| Compound | Space group | Case | Method | Remark | Result | lab value |
|---|---|---|---|---|---|---|
| eta-AuSn4 | Ccce | +2% biaxial strain in the (001) plane, other dimensions held | r²SCAN | - | density of states N(E) averaged over approximately E_F ± 0.2 eV 0.441 states/eV per atom; total energy per atom referenced to zero strain 8.376 meV atom⁻¹; average of the two in-plane principal stresses (tension taken as positive) 2.391 GPa | - |
| chalcopyrite AgAlS2 | I-42d | temperature: 300 | r²SCAN | - | r2SCAN Boltzmann-transport lattice thermal conductivity κ_l along the best-conducting direction at room temperature 1.15 W/m·K; r2SCAN-BTE orientationally averaged lattice thermal conductivity at room temperature in the isotopically pure limit 1.13 W/m·K; four-phonon (4ph) share of scattering among the phonons responsible for heat transport at room temperature from the Peierls–Boltzmann equation in r2SCAN 31.6 %; Λ_50 at room temperature (phonon BTE, r2SCAN) 5.4 nm; κ_lat along the a axis at room temperature from the phonon Boltzmann equation in r2SCAN 1.15 W/m·K; r2SCAN lattice thermal conductivity κ_L in the b direction at room temperature from the phonon Boltzmann equation 1.15 W/m·K | - |
| Pt0.746Cu0.254 | Fm-3m | random-alloy phase | r²SCAN | - | ΔH_mix -92.1 meV atom⁻¹; alloy interaction parameter -0.486 eV per shared site; mass density 18.56 g/cc; unit-cell volume increase over the Vegard value 1.5 % | - |
| Fe4Ga | I4/m | - | r²SCAN | - | mean Bader basin volume V_Bader of Fe 12.0 Å³; mean Bader basin volume V_Bader of Ga 13.1 Å³ | - |
| NaH6TeO6F | R3 | - | r2SCAN+rVV10 | - | ratio of bulk modulus to shear modulus 1.95; longitudinal elastic wave velocity (v_l) 4.62 km/s; speed of sound (transverse waves) 2.55 km/s; mean sound speed 2.84 km/s; characteristic Debye temperature Θ 406 K; minimum lattice thermal conductivity 1.2 W/m·K | - |
| AgCuZnSiTe4 | I-4 | P(Si) center | r2SCAN+rVV10 with HSE06 band edges | - | (1+/0) defect level above the top of the valence band 0.33 eV; (1+/0) defect level below the bottom of the conduction band 0.65 eV; (0/1−) defect level above the top of the valence band 0.74 eV; (0/1−) defect level below the bottom of the conduction band 0.24 eV | - |
| BiTeS4 | C2 | - | PET-MAD, harmonic, on a structure that the potential relaxed and DFT didn't | - | wavenumber of the lowest-lying q = 0 optical phonon computed with an ML potential (negative for an unstable mode) 25 cm-1; MLIP highest zone-center phonon frequency without the non-analytical correction 463 cm-1; MLIP-predicted frequency of the softest cell-doubling mode (negative for an unstable mode) 7 cm-1; maximum phonon frequency (machine-learning potential) 468 cm-1 | - |
| La3Zn4Al4 | Immm | - | r²SCAN | - | C11 91.1 GPa; C12 41.5 GPa; C13 57.2 GPa; C22 134 GPa; C23 40.0 GPa; C33 124 GPa | - |
| TiMo3 | Fm-3m | - | r²SCAN | - | V/N 16 Å^3/atom | - |
| Ni8SbAs2 | C2/m | - | r²SCAN | - | interband part of Im ε(ω) at a photon energy of 0.5 eV 65; interband part of Im ε(ω) at a photon energy of 0.75 eV 43; interband part of Im ε(ω) at a photon energy of 1 eV 39; interband part of Im ε(ω) at a photon energy of 1.25 eV 34; interband part of Im ε(ω) at a photon energy of 1.5 eV 28; interband part of Im ε(ω) at a photon energy of 2 eV 19 | - |
| mercuric telluride | F-43m | - | r2SCAN+rVV10 | - | bulk modulus B 43 GPa | bulk modulus 44 GPa (zincblende) |
| P42/mnm RuO2(100) on P21/c Ba2TiO4(10-1) | - | - | r2SCAN+rVV10 | this method failed a lab check: work of separation | ideal work of separation 1.38 J m-2 | - |